Nb2CoB2 (P4/mbm) / r²SCAN / compression modulus 255 GPa
ε-Cu3Sn (Cmcm) / PBE+D3 / formation energy per atom 0.00 eV atom⁻¹ [measured: Cu3Sn (phase not stated): formation enthalpy = -8 kcal/mol (298 K)]
Fe4Ni7Pt (P-1) / r²SCAN / N(E_F) including spin-orbit coupling 0.73 per eV per atom / atomization energy per atom with SOC 4.72 eV atom⁻¹
RbK2CeI6 (R3) / r2SCAN+U / energy above the hull (EAH) 29 meV atom⁻¹ / calculated density 3.45 g/cc
ordered Cd0.5Hg0.25Zn0.25Se (P-4m2) / PET-OMAD-S (machine-learned potential) / compression modulus 53 GPa
Yb4MgPd (F-43m) / r²SCAN / unsigned quadrupole coupling constant (QCC) of Pd 105 MHz / highest ν_NQR(Pd) 31.6 MHz
HfZr2Pd4As4 (Pm) / r²SCAN / atomic volume 18.1 Å³/atom
Sr2NiAgAs4 (Amm2) / r²SCAN / ρ × λ (worst axis) 52.1 ×10⁻¹⁶ Ω m²
germanium disulfide (GeS2) (I-42d), at a pressure of 4 GPa / BEEF-vdW / computed bandgap energy 2.12 eV [measured: GeS2 (phase not stated) at ambient pressure: band gap = 3.4 eV]
Rb3ScBi2 (Ibam) / r2SCAN+rVV10 shifted to the HSE06 gap / computed excess of the optical onset over the energy gap 0.65 eV / threshold energy for direct absorption of 10 per micrometer 1.95 eV / direct contribution to the absorption coefficient at 589 nm 27 per μm / ideal PCE at 0.5 μm absorber thickness (direct transitions only) 15.5 %
YAl3O6 (C2/c), holes / r2SCAN + spin-orbit coupling / thermopower at 900 K for a doping level of 1e+18 cm⁻³ 780 μV K⁻¹ / thermopower at 900 K for a doping level of 1e+19 cm⁻³ 582 μV K⁻¹ / thermopower at 900 K for a doping level of 1e+20 cm⁻³ 384 μV K⁻¹ / thermopower at 900 K for a doping level of 1e+21 cm⁻³ 188 μV K⁻¹
CaScInGa (P4mm) / r²SCAN / occupation n_3d per Sc atom 1.9 / occupied Sc 3d band centre relative to E_F -1.78 eV / occupation n_5s per In atom 1.3 / occupied In 5s band centre relative to E_F -5.65 eV / occupation n_5p per In atom 2.6 / occupied In 5p band centre relative to E_F -2.22 eV
Sr4Ag (Pm-3m) / r²SCAN / real part of the relative permittivity at 633 nm -8.8 / imaginary part of the dielectric constant at a wavelength of 633 nm 6.1
SrCu2In3 (P6/mmm) / r²SCAN / unsigned quadrupole coupling constant (QCC) of Cu 2.71 MHz / highest ν_NQR(Cu) 1.36 MHz / principal EFG component V_zz at the In site -7.61 ×10²¹ V/m² / asymmetry parameter η of the In EFG tensor 0.14 / unsigned quadrupole coupling constant (QCC) of In 142 MHz / highest ν_NQR(In) 23.6 MHz
Sc6As2PS3 (C2/m) / r2SCAN+SOC / electronic DOS in a window of about ±0.4 eV centered on the Fermi energy 0.390 states/eV per atom
CsCuCdS2 (Cmme) / r2SCAN + spin-orbit coupling / valence-band spin splitting Δ_v 0.00 meV / valence-band linear Rashba/Dresselhaus spin-splitting coefficient 0.00 eV Å / spin splitting Δ_CB 0.00 meV / CB spin-splitting coefficient α 0.00 eV Å
Y3IrO7 (Cmcm) / r²SCAN / energy above the hull (EAH) 0.0 meV atom⁻¹ / cohesive energy (E_coh) 6.52 eV atom⁻¹ / calculated density 6.66 g/cc / ΔH_f (incl. SOC) -2.958 eV atom⁻¹
In3PAs2 (Pm), Pm ordering, 44% unlike pairs / HSE06 / a 7.393 Å / unit-cell edge length b 4.271 Å / unit cell dimension c 10.45 Å / calculated density 5.286 g/cc / average nearest-neighbor distance ⟨d_NN⟩ 2.593 Å / lattice angle β of the conventional cell 90.03 °
GaTeS3 (P2_1/c) / r2SCAN+rVV10 / dE_g/dP -75.2 meV/GPa / computed derivative of the band gap with respect to ln V 1.61 eV / computed change in the smallest direct energy gap per unit volumetric strain 1.70 eV / bulk modulus of elasticity 21.5 GPa
Heusler Ir2MnGa / GGA-PBEsol / ħω_p for each spin channel 2.7 eV / Fermi-level DOS for each spin direction 0.27 per eV per atom / spin-resolved e–ph coupling parameter, either spin 0.38 / transport EPC parameter in each spin channel 0.36
CrSn(SO4)2 (C2/m) / r2SCAN+U / ⟨q_Bader⟩(Cr) 1.61 e / ⟨q_Bader⟩(Sn) 1.63 e / ⟨q_Bader⟩(S) 4.06 e / ⟨q_Bader⟩(O) -1.42 e
ordered GdOI0.5Br0.5 (P4mm) / r2SCAN+rVV10 / average atomic basin volume of gadolinium from Bader analysis 15.8 Å3 / average atomic basin volume of oxygen from Bader analysis 12.4 Å3 / average atomic basin volume of iodine from Bader analysis 42.5 Å3 / average atomic basin volume of bromine from Bader analysis 35.0 Å3
Zr4CuAs (P4/mcc) / r²SCAN / computed bandgap energy 0.00 eV
Mg2VO4 (Fd-3m), As substituting for O, 1 in 16 / GGA-PBEsol / substitution energy E_sub 6.35 eV